Q: What does hybrid DFT (HSE06) give for In$_5$Al$_7$O$_{18}$ (Cm, no. 8)?
A: The unit-cell volume (60 atoms) is 679.8 Å³.